{"compound": "Cu2MnSnTe2Se2", "space_group": "C2, #5", "method": "r2SCAN+rVV10", "volume [Å³ per atom]": 26.0}
{"compound": "PdSiSeS2", "space_group": "C2/m, #12", "system": "absolute temperature 600 K", "method": "r2SCAN+rVV10", "median speed (heat carriers along the best direction) [km/s]": 2.7, "median lifetime (heat carriers along the best direction) [ps]": 7.7}
{"compound": "CaGa2O(BO3)2", "space_group": "R32", "method": "r2SCAN + SOC", "valence spin splitting [meV]": 0.00, "conduction spin splitting [meV]": 0.00}
{"compound": "SrCaMgSbP", "space_group": "Cmc21", "method": "r2SCAN+rVV10 and r2SCAN", "electron Frohlich coupling": 0.835, "electron polaron binding [meV]": 24, "electron polaron mass [m_e]": 0.41, "hole Frohlich coupling": 1.09, "hole polaron binding [meV]": 31, "hole polaron mass [m_e]": 0.70}